Calculated properties

Experimentally, unstrained CaTiO3 (orthorhombic perovskite, Pnma) has a smallest direct gap of 3.5 eV (Gamma-Gamma, approximate). mBJ predicts that tetragonal calcium titanate perovskite ((001) biaxial strain, ε = -4.5%) has a theoretical direct gap E_g,dir of 3.324 eV. DFT (r2SCAN) gives Ir₄GeSi₃ (Pm, monoclinic) an ε″ (interband, 3 eV) of 14 and an ε″ (interband, 5 eV) of 12.